First-principles data

Compound	Symmetry	Functional	Result
SrPd9Pt3	#12	r2SCAN	unit cell volume (Z = 2) 436.0 Å³
CsKAgScCl6	#129	PET-MAD-S 1.6 (machine-learned potential)	unit cell volume (20 atoms) 559.9 Å³
Sc6As2PSe3	#12	PBEsol	unit cell volume 464.8 Å³; number of atoms in the cell 24
Ra2ZnF6	#164	mBEEF	unit cell volume 143.6 Å³; number of formula units Z 1
TiMoTe4	#12	rev-vdW-DF2	unit cell volume (24 atoms) 628.4 Å³
CaCr2SiO6	#5	PBE+U	unit cell volume (40 atoms) 476.0 Å³
CaSe	P63/mmc	PBEsol	unit cell volume 124.3 Å³; number of atoms in the cell 4
RbCdYCl6	#149	PET-MAD-S 1.6 (machine-learned potential)	unit cell volume (Z = 1) 297.0 Å³
TiNiCuAl	#216	SCAN+rVV10	unit cell volume (16 atoms) 202.8 Å³; volume per atom 12.68 Å³
cubic Mg3P2	-	r2SCAN	unit cell volume 1732 Å³; number of atoms in the cell 80
Cd4SSe2Te	#121	PBEsol	unit cell volume 457.3 Å³; number of formula units Z 2
V3C	#182	r2SCAN	unit cell volume (8 atoms) 93.44 Å³
BaSrPb2Se4	#10	PET-MAD-S 1.6 (machine-learned potential)	unit cell volume 253.0 Å³; number of formula units Z 1; volume per atom 31.62 Å³
GaAlP2	#115	SevenNet-0 (machine-learned potential)	unit cell volume 83.54 Å³; number of atoms in the cell 4
Ga2TiI8	#12	r2SCAN+U+rVV10	unit cell volume (22 atoms) 859.8 Å³
Mg2Sc6NO	#225	r2SCAN	unit cell volume (40 atoms) 727.5 Å³
Ru2Al3	#139	BEEF-vdW	unit cell volume (10 atoms) 138.5 Å³
ScRuNiIn	#216	BLYP	unit cell volume 269.7 Å³; number of atoms in the cell 16; volume per atom 16.86 Å³
NaRhSe2	R-3m	PET-OMat-S (machine-learned potential)	unit cell volume (hexagonal axes, Z = 3) 251.0 Å³
Li2Cd2O3	#12	r2SCAN	unit cell volume 165.1 Å³; number of formula units Z 2
YInCu	#107	r2SCAN	unit cell volume (Z = 2) 126.1 Å³
InBAl2SbP3	#25	PBEsol	unit cell volume (Z = 1) 167.3 Å³
Th7Sb6F10	#174	r2SCAN	unit cell volume 499.3 Å³; number of formula units Z 1; volume per atom 21.71 Å³
TaNb4S4	#6	r2SCAN	unit cell volume 288.0 Å³; number of formula units Z 2
CoSb2-type RhP2	-	r2SCAN	unit cell volume (12 atoms) 181.3 Å³
CrV2O7	#5	r2SCAN+U	unit cell volume (20 atoms) 253.8 Å³
Fe3Pd	Fm-3m	r2SCAN	unit cell volume 206.2 Å³; number of atoms in the cell 16
Cr5O12	#148	r2SCAN+U	unit cell volume (hexagonal axes) 1491 Å³; number of formula units Z 6; volume per atom 14.62 Å³
Nb2VAl3	#12	SCAN+rVV10	unit cell volume 188.2 Å³; number of formula units Z 2
KZrF5	#2	PBE0	unit cell volume (Z = 6) 586.3 Å³
tetragonal scheelite BiVO4	-	HSEsol	unit cell volume (Z = 4) 295.7 Å³; volume per atom 12.32 Å³
LuSc3C3	Cc	r2SCAN	unit cell volume (28 atoms) 390.4 Å³